Calculated properties

ZrMn<sub>4</sub>Al intermetallic (F-43m, no. 216) | r2SCAN | E<sub>hull</sub> 82 meV atom⁻¹ | cohesive energy 3.83 eV/atom | density of states at the Fermi level 0.71 per eV per atom | γ<sub>bare</sub> 10.02 mJ/(mol K²) | ρ 6.30 g/cm^3
C15 ZrFe<sub>2</sub> | r2SCAN | phonon contribution to the entropy (T = 50 K) 4.2 J/(mol K) | phonon contribution to the entropy (T = 100 K) 22.2 J/(mol K) | phonon contribution to the entropy (T = 200 K) 59.1 J/(mol K) | phonon contribution to the entropy (T = 298 K) 85.8 J/(mol K) | phonon contribution to the entropy (T = 600 K) 135.9 J/(mol K) | phonon contribution to the entropy (T = 1000 K) 173.7 J/(mol K)
yttrium iron gallium germanide Y<sub>4</sub>FeGa<sub>6</sub>Ge<sub>6</sub> (Im-3m, no. 229) | r2SCAN | E<sub>hull</sub> 79 meV atom⁻¹ | cohesive energy 4.08 eV/atom | density of states at the Fermi level 0.31 per eV per atom | γ<sub>bare</sub> 12.6 mJ/(mol K²) | ρ 6.62 g/cm^3
ScMgAg3 (Cmcm) | r2SCAN | E<sub>hull</sub> 36 meV atom⁻¹ | cohesive energy 3.09 eV/atom | density of states at the Fermi level 0.51 per eV per atom | γ<sub>bare</sub> 6.00 mJ/(mol K²) | ρ 7.09 g/cm^3
Ti3Pd (Pm-3n) | r2SCAN | E<sub>hull</sub> 0.0 meV atom⁻¹ | cohesive energy 4.88 eV/atom | density of states at the Fermi level 0.86 per eV per atom | γ<sub>bare</sub> 8.08 mJ/(mol K²) | ρ 6.43 g/cm^3
lanthanum tin telluride La<sub>2</sub>SnTe<sub>5</sub> (Pbam, no. 55) | r2SCAN+rVV10 | E<sub>hull</sub> 43 meV atom⁻¹ | cohesive energy 4.31 eV/atom | density of states at the Fermi level 0.33 per eV per atom | γ<sub>bare</sub> 6.24 mJ/(mol K²) | ρ 6.82 g/cm^3 | ΔH<sub>f</sub> (incl. SOC) -1.256 eV/atom
yttrium nickel arsenide YNiAs (P6<sub>3</sub>mc, no. 186), lattice fixed to that of YPdAs | PBEsol+DMFT | Sommerfeld coefficient 1.683 mJ/(mol K²)
cobalt phosphide CoP<sub>2</sub> (P2<sub>1</sub>/c, no. 14) | r2SCAN | C<sub>V</sub> at 50 K 3.0 J/(mol K) | C<sub>V</sub> at 100 K 19.2 J/(mol K) | C<sub>V</sub> at 200 K 48.0 J/(mol K) | C<sub>V</sub> at 298 K 60.3 J/(mol K) | C<sub>V</sub> at 600 K 70.8 J/(mol K) | C<sub>V</sub> at 1000 K 73.2 J/(mol K)
ZrNiAl4 (Cmcm) | r2SCAN | E<sub>hull</sub> 76 meV atom⁻¹ | cohesive energy 4.64 eV/atom | density of states at the Fermi level 0.30 per eV per atom | γ<sub>bare</sub> 4.26 mJ/(mol K²) | ρ 4.51 g/cm^3
barium copper oxide BaCu<sub>3</sub>O<sub>4</sub> (Cmmm, no. 65) | PBEsol+DMFT | Sommerfeld coefficient 24.384 mJ/(mol K²)
La<sub>3</sub>Au<sub>5</sub>Zn<sub>6</sub> intermetallic (Immm, no. 71) | r2SCAN | E<sub>hull</sub> 0.0 meV atom⁻¹ | cohesive energy 3.32 eV/atom | density of states at the Fermi level 0.46 per eV per atom | γ<sub>bare</sub> 15.3 mJ/(mol K²) | ρ 10.56 g/cm^3 | ΔH<sub>f</sub> (incl. SOC) -0.643 eV/atom
strontium bismuth iodide Sr<sub>2</sub>BiI (R-3m, no. 166) | PET-OMAD-S (machine-learned potential) | wavenumber of the lowest-lying optical phonon at the Brillouin zone centre (negative if imaginary) 48.07 1/cm | linear CTE α<sub>avg</sub> (300 K) 25.70 10⁻⁶/K | α<sub>⊥c</sub>(300 K) 23.77 10⁻⁶/K | linear thermal expansion coefficient parallel to the c axis at 300 K 29.55 10⁻⁶/K | average Grüneisen parameter at 300 K 1.501 | isobaric heat capacity at 300 K 101.88 J/(mol K)
CaNi2Sb2 (P4/nmm) | PBEsol+DMFT | Sommerfeld coefficient 8.485 mJ/(mol K²)
gold antimonide Au<sub>3</sub>Sb<sub>2</sub> (R-3m, no. 166) | r2SCAN | E<sub>hull</sub> 33 meV atom⁻¹ | cohesive energy 3.07 eV/atom | density of states at the Fermi level 0.42 per eV per atom | γ<sub>bare</sub> 4.90 mJ/(mol K²) | ρ 12.35 g/cm^3 | ΔH<sub>f</sub> (incl. SOC) 0.000 eV/atom
molybdenum boride Mo<sub>3</sub>B<sub>4</sub> (Immm, no. 71), lattice fixed to that of Ta<sub>3</sub>B<sub>4</sub> | PBEsol+DMFT | Sommerfeld coefficient 10.185 mJ/(mol K²)
GaSbO<sub>4</sub> (I4<sub>1</sub>md, no. 109) | r2SCAN, quasi-harmonic to first order, at constant pressure, with the electrons' part, if any | C<sub>p</sub>(300 K) from r2SCAN 108.6 J/(mol K)
tantalum titanium iron arsenide Ta<sub>2</sub>TiFe<sub>3</sub>As<sub>3</sub> (Amm2, no. 38) | PBEsol+DMFT | Sommerfeld coefficient 48.609 mJ/(mol K²)
CuCrP2Se6 (C2/c) | harmonic phonons (r2SCAN+rVV10, with PBEsol+U's Born charges) | first phonon band gap edge ratio from r2SCAN (upper/lower, 1 when there is no gap) 1.24 | r2SCAN ZPE 34.3 meV atom⁻¹ | r2SCAN vibrational entropy at 298 K 367 J/(mol K) | harmonic heat capacity C<sub>V</sub> at 298 K (r2SCAN) 228 J/(mol K)
Sc<sub>4</sub>InGeN<sub>2</sub> (P-6m2, no. 187) | r2SCAN | E<sub>hull</sub> 81 meV atom⁻¹ | cohesive energy 5.38 eV/atom | density of states at the Fermi level 0.42 per eV per atom | γ<sub>bare</sub> 8.00 mJ/(mol K²) | ρ 5.06 g/cm^3
BaPd<sub>2</sub>Sn<sub>2</sub> intermetallic (C2/m, no. 12) | r2SCAN | E<sub>hull</sub> 7 meV atom⁻¹ | cohesive energy 4.10 eV/atom | density of states at the Fermi level 0.51 per eV per atom | γ<sub>bare</sub> 6.05 mJ/(mol K²) | ρ 7.70 g/cm^3 | ΔH<sub>f</sub> (incl. SOC) -0.742 eV/atom
Ti<sub>5</sub>MoMn<sub>6</sub> intermetallic (Immm, no. 71), (001) surface, d<sub>slab</sub> = 6.2 Å | PBEsol+DMFT | Sommerfeld coefficient 127.4 mJ/(mol K²)
Ni<sub>2</sub>GeS<sub>4</sub> (Fd-3m, no. 227) | PBEsol+DMFT | Sommerfeld coefficient 26.138 mJ/(mol K²)
neptunium selenide Np<sub>2</sub>Se<sub>5</sub> (P4<sub>2</sub>/nmc, no. 137) | r2SCAN | phonon contribution to the entropy (T = 50 K) 43.4 J/(mol K) | phonon contribution to the entropy (T = 100 K) 120.4 J/(mol K) | phonon contribution to the entropy (T = 200 K) 226.8 J/(mol K) | phonon contribution to the entropy (T = 298 K) 294.0 J/(mol K) | phonon contribution to the entropy (T = 600 K) 414.4 J/(mol K) | phonon contribution to the entropy (T = 1000 K) 502.6 J/(mol K)
copper magnesium gallium sulfide CuMg<sub>2</sub>GaS<sub>4</sub> (I-42m, no. 121) | r2SCAN | C<sub>V</sub> at 50 K 42.4 J/(mol K) | C<sub>V</sub> at 100 K 94.4 J/(mol K) | C<sub>V</sub> at 200 K 154.4 J/(mol K) | C<sub>V</sub> at 298 K 176.8 J/(mol K) | C<sub>V</sub> at 600 K 193.6 J/(mol K) | C<sub>V</sub> at 1000 K 197.6 J/(mol K)
La<sub>2</sub>Pt<sub>4</sub>Ga<sub>5</sub> intermetallic (Fmmm, no. 69) | r2SCAN | E<sub>hull</sub> 83 meV atom⁻¹ | cohesive energy 5.01 eV/atom | density of states at the Fermi level 0.31 per eV per atom | γ<sub>bare</sub> 8.0 mJ/(mol K²) | ρ 10.96 g/cm^3 | ΔH<sub>f</sub> (incl. SOC) -0.917 eV/atom
VMn<sub>2</sub>Co<sub>3</sub> intermetallic (Cmmm, no. 65) | r2SCAN | E<sub>hull</sub> 0.0 meV atom⁻¹ | cohesive energy 4.44 eV/atom | density of states at the Fermi level 0.38 per eV per atom | γ<sub>bare</sub> 5.40 mJ/(mol K²) | ρ 7.86 g/cm^3
Co<sub>7</sub>Rh<sub>3</sub> intermetallic (C2/m, no. 12) | r2SCAN | E<sub>hull</sub> 28 meV atom⁻¹ | cohesive energy 4.93 eV/atom | density of states at the Fermi level 0.78 per eV per atom | γ<sub>bare</sub> 18.3 mJ/(mol K²) | ρ 9.93 g/cm^3
SrEuAsBr (R3m, no. 160) | r2SCAN+rVV10 | E<sub>hull</sub> 7 meV atom⁻¹ | cohesive energy 4.05 eV/atom | density of states at the Fermi level 0.16 per eV per atom | γ<sub>bare</sub> 1.48 mJ/(mol K²) | ρ 5.26 g/cm^3
fluorite-type PtGa<sub>2</sub> (Fm-3m, no. 225) | r2SCAN | phonon contribution to the entropy (T = 50 K) 17.7 J/(mol K) | phonon contribution to the entropy (T = 100 K) 47.1 J/(mol K) | phonon contribution to the entropy (T = 200 K) 90.6 J/(mol K) | phonon contribution to the entropy (T = 298 K) 118.8 J/(mol K) | phonon contribution to the entropy (T = 600 K) 170.1 J/(mol K) | phonon contribution to the entropy (T = 1000 K) 207.9 J/(mol K)
Sc<sub>3</sub>Ni<sub>2</sub> intermetallic (I4/mmm, no. 139) | r2SCAN, harmonic, at constant volume | harmonic heat capacity C<sub>V</sub> at 298 K (r2SCAN) 118.5 J/(mol K)
Mg3Ir2RhIn3 (P-62m) | PBEsol+DMFT | Sommerfeld coefficient 10.332 mJ/(mol K²)
Eu2PI (R-3m) | r2SCAN+rVV10 | C<sub>V</sub> at 50 K 50.0 J/(mol K) | C<sub>V</sub> at 100 K 77.2 J/(mol K) | C<sub>V</sub> at 200 K 92.4 J/(mol K) | C<sub>V</sub> at 298 K 96.4 J/(mol K) | C<sub>V</sub> at 600 K 98.8 J/(mol K) | C<sub>V</sub> at 1000 K 99.6 J/(mol K)